Formula; Space group; Theory; Result; observed
monoclinic (NH4)2Co(SO4)2·6H2O; P2_1/c; r2SCAN+U+rVV10; "distance to the convex hull 0.0 meV atom⁻¹; ρ_calc 1.99 g/cm^3"; density = 1.9 g/cm³ (monoclinic)
monoclinic Fr3ScO3; C2/m; r2SCAN+rVV10; "distance to the convex hull 6 meV atom⁻¹; ρ_calc 6.97 g/cm^3; DFT+SOC formation energy -2.180 eV atom⁻¹"; -
rhombohedral K2BaCd2H8; R-3m; DFT (r2SCAN); "distance to the convex hull 0.0 meV atom⁻¹; E_coh 2.17 eV atom⁻¹; ρ_calc 3.48 g/cm^3"; -
Bi2ZnO4; C2/m; r2SCAN+rVV10; "distance to the convex hull 84 meV atom⁻¹; E_coh 3.95 eV atom⁻¹; ρ_calc 8.77 g/cm^3; DFT+SOC formation energy -1.236 eV atom⁻¹"; -
trigonal Li3AcP2; P-3m1; DFT (r2SCAN); "distance to the convex hull 0.0 meV atom⁻¹; E_coh 3.63 eV atom⁻¹; ρ_calc 4.49 g/cm^3; DFT+SOC formation energy -1.122 eV atom⁻¹"; -
triclinic Mn3Cr2Sb(PO4)6; P1; r2SCAN+U; "distance to the convex hull 113 meV atom⁻¹; ρ_calc 3.65 g/cm^3; DFT+SOC formation energy -2.249 eV atom⁻¹"; -
Ba5Sr3Ir2; Ibam; DFT (r2SCAN); "distance to the convex hull 71 meV atom⁻¹; E_coh 3.11 eV atom⁻¹; ρ_calc 4.46 g/cm^3; DFT+SOC formation energy -0.104 eV atom⁻¹"; -
Cr2SnTeO8; Cmmm; r2SCAN+U; "distance to the convex hull 44 meV atom⁻¹; ρ_calc 6.09 g/cm^3; DFT+SOC formation energy -1.869 eV atom⁻¹"; -